Pb2DyUS6 [R3, no. 146] / r2SCAN+rVV10 / density-of-states mass of conduction electrons: 7.1 m₀ / conduction band effective density of states Nc at room temperature: 4.8e+20 cm^-3 / energy separation to the next conduction band of the same spin: 0.03 eV / mdh*: 17 m₀ / effective DOS Nv (T = 300 K): 1.8e+21 cm^-3 / ΔE to next VB (same spin): 0.13 eV
La(OH)Se [P21/m] / r²SCAN / density-of-states mass of conduction electrons: 2.7 m₀ / conduction band effective density of states Nc at room temperature: 1.1e+20 cm^-3 / energy separation to the next conduction band: 0.11 eV / hole effective mass: 1.0 m₀ / mdh*: 3.6 m₀ / effective DOS Nv (T = 300 K): 1.7e+20 cm^-3
CsEu2I5 [P21/c, no. 14] / r2SCAN+rVV10 / density-of-states mass of conduction electrons: 0.69 m₀ / conduction band effective density of states Nc at room temperature: 1.4e+19 cm^-3 / energy separation to the next conduction band of the same spin: 0.09 eV / spin splitting between the conduction band edges: 0.43 eV / mdh*: 37 m₀ / effective DOS Nv (T = 300 K): 5.6e+21 cm^-3
graftonite-type manganese(II) orthophosphate [P21/c, no. 14] / r2SCAN+U / density-of-states mass of conduction electrons: 0.30 m₀ / conduction band effective density of states Nc at room temperature: 4.1e+18 cm^-3 / energy separation to the next conduction band of the same spin: 1.26 eV / spin splitting between the conduction band edges: 0.35 eV / hole effective mass: 3.2 m₀ / mdh*: 4.5 m₀
C16H26N2O7 [P1, no. 1] / r2SCAN+rVV10 / density-of-states mass of conduction electrons: 13 m₀ / conduction band effective density of states Nc at room temperature: 1.2e+21 cm^-3 / energy separation to the next conduction band: 0.49 eV / mdh*: 22 m₀ / effective DOS Nv (T = 300 K): 2.5e+21 cm^-3 / energy separation ΔE to the next valence band: 0.31 eV
SrCuAlSe3 [P21/m, no. 11] / r²SCAN / density-of-states mass of conduction electrons: 0.70 m₀ / conduction band effective density of states Nc at room temperature: 1.5e+19 cm^-3 / energy separation to the next conduction band: 0.13 eV / hole effective mass: 0.88 m₀ / mdh*: 2.1 m₀ / effective DOS Nv (T = 300 K): 7.6e+19 cm^-3
V4O5F7 [P1, no. 1] / r2SCAN+U / density-of-states mass of conduction electrons: 3.3 m₀ / conduction band effective density of states Nc at room temperature: 1.5e+20 cm^-3 / energy separation to the next conduction band of the same spin: 0.22 eV / spin splitting between the conduction band edges: 0.32 eV / hole effective mass: 17 m₀ / mdh*: 16 m₀
Au3VSe4 [P-43m, no. 215] / r2SCAN+rVV10 / density-of-states mass of conduction electrons: 5.8 m₀ / conduction band effective density of states Nc at room temperature: 3.5e+20 cm^-3 / energy separation to the next conduction band: 0.03 eV / hole effective mass: 0.54 m₀ / mdh*: 1.2 m₀ / effective DOS Nv (T = 300 K): 3.2e+19 cm^-3
niobyl phosphate [Pnma, no. 62] / r²SCAN / density-of-states mass of conduction electrons: 6.7 m₀ / conduction band effective density of states Nc at room temperature: 4.3e+20 cm^-3 / energy separation to the next conduction band: 0.00 eV / hole effective mass: 2.4 m₀ / mdh*: 4.9 m₀ / effective DOS Nv (T = 300 K): 2.7e+20 cm^-3
MnZrCl6 [R-3, no. 148] / r2SCAN+U+rVV10 / density-of-states mass of conduction electrons: 9.1 m₀ / conduction band effective density of states Nc at room temperature: 6.9e+20 cm^-3 / energy separation to the next conduction band of the same spin: 0.02 eV / hole effective mass: 5.0 m₀ / mdh*: 8.3 m₀ / effective DOS Nv (T = 300 K): 6e+20 cm^-3
CeCr3(BO3)4 [R32, no. 155] / r2SCAN+U / density-of-states mass of conduction electrons: 2.1 m₀ / conduction band effective density of states Nc at room temperature: 7.5e+19 cm^-3 / energy separation to the next conduction band of the same spin: 0.02 eV / spin splitting between the conduction band edges: 0.84 eV / mdh*: 21 m₀ / effective DOS Nv (T = 300 K): 2.4e+21 cm^-3
C24H46Cl2P2Pt [P-1, no. 2] / r2SCAN+rVV10 / density-of-states mass of conduction electrons: 13 m₀ / conduction band effective density of states Nc at room temperature: 1.2e+21 cm^-3 / energy separation to the next conduction band: 0.98 eV / mdh*: 22 m₀ / effective DOS Nv (T = 300 K): 2.7e+21 cm^-3 / energy separation ΔE to the next valence band: 0.31 eV
SmAg(C2O4)(SO4)·2H2O [P21/c, no. 14] / r2SCAN+rVV10 / density-of-states mass of conduction electrons: 7.7 m₀ / conduction band effective density of states Nc at room temperature: 5.4e+20 cm^-3 / energy separation to the next conduction band: 0.00 eV / hole effective mass: 3.0 m₀ / mdh*: 3.8 m₀ / effective DOS Nv (T = 300 K): 1.9e+20 cm^-3
PtP2O6 [Pmna, no. 53] / r²SCAN / density-of-states mass of conduction electrons: 7.1 m₀ / conduction band effective density of states Nc at room temperature: 4.7e+20 cm^-3 / energy separation to the next conduction band: 0.00 eV / hole effective mass: 4.3 m₀ / mdh*: 8.7 m₀ / effective DOS Nv (T = 300 K): 6.5e+20 cm^-3
BaCu4TiO(PO4)4 [P4212] / r²SCAN / density-of-states mass of conduction electrons: 9.8 m₀ / conduction band effective density of states Nc at room temperature: 7.7e+20 cm^-3 / energy separation to the next conduction band of the same spin: 0.00 eV / hole effective mass: 32 m₀ / mdh*: 20 m₀ / effective DOS Nv (T = 300 K): 2.2e+21 cm^-3
ε-magnesium phosphate hydroxide / r²SCAN / density-of-states mass of conduction electrons: 0.48 m₀ / conduction band effective density of states Nc at room temperature: 8.4e+18 cm^-3 / energy separation to the next conduction band: 2.00 eV / hole effective mass: 11 m₀ / mdh*: 15 m₀ / effective DOS Nv (T = 300 K): 1.4e+21 cm^-3
FrPu2Cl7 [Cmmm, no. 65] / r2SCAN+rVV10 / density-of-states mass of conduction electrons: 11 m₀ / conduction band effective density of states Nc at room temperature: 9.7e+20 cm^-3 / energy separation to the next conduction band of the same spin: 0.04 eV / mdh*: 18 m₀ / effective DOS Nv (T = 300 K): 1.9e+21 cm^-3 / ΔE to next VB (same spin): 0.01 eV
C16H14Cu2I2S2 [P-1, no. 2] / r2SCAN+rVV10 / density-of-states mass of conduction electrons: 9.3 m₀ / conduction band effective density of states Nc at room temperature: 7.1e+20 cm^-3 / energy separation to the next conduction band: 0.05 eV / hole effective mass: 26 m₀ / mdh*: 12 m₀ / effective DOS Nv (T = 300 K): 1e+21 cm^-3
C24H24N4O4Si [P-1, no. 2] / r2SCAN+rVV10 / density-of-states mass of conduction electrons: 11 m₀ / conduction band effective density of states Nc at room temperature: 9e+20 cm^-3 / energy separation to the next conduction band: 0.00 eV / hole effective mass: 13 m₀ / mdh*: 12 m₀ / effective DOS Nv (T = 300 K): 1e+21 cm^-3
Rb2BaP4O12 [I-4, no. 82] / r²SCAN / density-of-states mass of conduction electrons: 0.53 m₀ / conduction band effective density of states Nc at room temperature: 9.5e+18 cm^-3 / energy separation to the next conduction band: 1.34 eV / hole effective mass: 33 m₀ / mdh*: 29 m₀ / effective DOS Nv (T = 300 K): 4e+21 cm^-3
RbCeSn2Cl8 [C2/m, no. 12] / r2SCAN+U / density-of-states mass of conduction electrons: 19 m₀ / conduction band effective density of states Nc at room temperature: 2e+21 cm^-3 / energy separation to the next conduction band of the same spin: 0.00 eV / spin splitting between the conduction band edges: 0.78 eV / mdh*: 20 m₀ / effective DOS Nv (T = 300 K): 2.3e+21 cm^-3
NaNpO2(CO3) [Pmn21, no. 31] / r²SCAN / density-of-states mass of conduction electrons: 18 m₀ / conduction band effective density of states Nc at room temperature: 2e+21 cm^-3 / energy separation to the next conduction band of the same spin: 0.00 eV / spin splitting between the conduction band edges: 0.26 eV / hole effective mass: 14 m₀ / mdh*: 9.3 m₀
TlBa2ReN4 [P21/m, no. 11] / r²SCAN / density-of-states mass of conduction electrons: 0.89 m₀ / conduction band effective density of states Nc at room temperature: 2.1e+19 cm^-3 / energy separation to the next conduction band: 0.59 eV / hole effective mass: 2.0 m₀ / mdh*: 6.8 m₀ / effective DOS Nv (T = 300 K): 4.4e+20 cm^-3
BaSrDyNbO6 [P-1] / r²SCAN / density-of-states mass of conduction electrons: 2.0 m₀ / conduction band effective density of states Nc at room temperature: 7.1e+19 cm^-3 / energy separation to the next conduction band: 0.01 eV